Calculated properties

orthorhombic ordered TiW0.5Mo0.5S4 in #25, neutral S vacancy defect (next to 2 Mo and 1 Ti), supercell size: 24 atoms by r2SCAN+SOC → average DOS within approximately ±0.4 eV of the Fermi level 0.409 states/eV per atom
HfGa2-type Al$_{2}$Ti by r2SCAN → average DOS within approximately ±0.4 eV of the Fermi level 0.416 states/eV per atom
rock-salt ScS in No. 225, Cr$_{\mathrm{Sc}}$ defect, 1 out of 16 by r2SCAN (remark: doubtful: two programs disagree under PBEsol) → average DOS within approximately ±0.4 eV of the Fermi level 0.523 states/eV per atom, total magnetization of the cell 4.201 μB, largest on-site spin moment 4.071 μB
rhombohedral GaAu$_{2}$PdSc$_{4}$ in No. 166 by MS0 → average DOS within approximately ±0.4 eV of the Fermi level 0.583 states/eV per atom